Simulation summary

According to r2SCAN, LaAs2 (space group P21/c) has a net moment of 0.0 μB/atom.

According to r2SCAN, CaZnSi (space group F-43m) has a net moment of 0.0 μB/atom.

According to r2SCAN+rVV10, K$_{2}$Pd(OH)$_{6}$ (space group R$\bar{3}$) has a net moment of 0.0 μB/atom.

At the r2SCAN level, MnNi$_{2}$CuH (manganese nickel copper hydride) (space group P4/mmm) shows a net moment of 1.0 μB/atom.

According to r2SCAN, intermetallic LaCu$_{3}$Ga$_{2}$ (space group Cmmm) has a net moment of 0.0 μB/atom.

At the r2SCAN level, Mn$_{3}$GaH (manganese gallium hydride) (space group P4mm) shows a net moment of 0.0 μB/atom.

At the r2SCAN+rVV10 level, K$_{2}$BaAs$_{2}$ (potassium barium arsenide) (space group P4$_{2}$/mnm) shows a net moment of 0.0 μB/atom.

According to optB86b-vdW, TlAgSe (thallium silver selenide) (space group P2$_{1}$/m) has a net moment of 0.0 μB/atom.

At the r2SCAN level, scheelite-type LiTbMo$_{2}$O$_{8}$ (space group I$\bar{4}$) (remark: 4f moments left out) shows a net moment of 0.0 μB/atom.

According to r2SCAN+rVV10, Li4CaEuSi2 (space group R-3m) has a net moment of 0.9 μB/atom.

According to HSE06, tetragonal Na$_{2}$ZnSnS$_{4}$ has a net moment of 0.0 μB/atom.

At the r2SCAN+rVV10 level, WNBr3 (space group P-1) shows a net moment of 0.0 μB/atom.

At the optB86b-vdW level, HgF$_{2}$·2H$_{2}$O (space group C2/m) shows a net moment of 0.0 μB/atom.

At the r2SCAN level, LiUSiO$_{5}$ (space group P2$_{1}$/c) shows a net moment of 0.0 μB/atom.

At the r2SCAN+rVV10 level, KICl (space group I4/mmm) shows a net moment of 0.0 μB/atom.

At the rev-vdW-DF2 level, KCu$_{2}$As$_{2}$ (potassium copper arsenide) (space group I4/mmm) shows a net moment of 0.0 μB/atom.

According to r2SCAN+rVV10, Na$_{2}$Mo$_{3}$As$_{3}$ (sodium molybdenum arsenide) (space group P$\bar{6}$m2) has a net moment of 0.0 μB/atom.

At the LAK level, HfVN$_{2}$ (hafnium vanadium nitride) (space group P4/mmm) (in the ferromagnetic phase) shows a net moment of 0.6 μB/atom.

At the HSE06 level, Sr2PbO4 (space group I4/mmm) shows a net moment of 0.0 μB/atom.

According to r2SCAN+rVV10, LiHfS$_{2}$ (lithium hafnium sulfide) (space group P$\bar{3}$m1) has a net moment of 0.0 μB/atom.

At the r2SCAN level, RbFe(CO$_{3}$)$_{2}$ (space group P$\bar{4}$2$_{1}$m) shows a net moment of 0.0 μB/atom.

At the r2SCAN level, RbY4Se4 (space group I4/mmm) shows a net moment of 0.1 μB/atom.

At the HSE06 level, La2Mn2O3Se2 (space group I4/mmm) shows a net moment of 0.0 μB/atom.

According to r2SCAN, MgNiP (space group P-6m2) has a net moment of 0.0 μB/atom.

According to rev-vdW-DF2, tetragonal LiYO$_{2}$ has a net moment of 0.0 μB/atom.

According to r2SCAN, AcS (actinium sulfide) (space group Fm$\bar{3}$m) has a net moment of 0.0 μB/atom.

At the PBE level, Ni$_{6}$AlSi (nickel aluminum silicide) (space group P4/mmm) shows a net moment of 0.1 μB/atom.

At the PBEsol level, lanthanum niobate (space group I4$_{1}$/amd) shows a net moment of 0.0 μB/atom.

At the PBEsol level, La3GaN (space group R-3c) shows a net moment of 0.0 μB/atom.

According to r2SCAN, lead tetrafluoride (space group I4$_{1}$/a) has a net moment of 0.0 μB/atom.

According to r2SCAN, intermetallic Ti$_{3}$Nb (space group Cmcm) has a net moment of 0.0 μB/atom.

According to PBEsol, Rh$_{2}$H (rhodium hydride) (space group P$\bar{4}$m2) has a net moment of 0.0 μB/atom.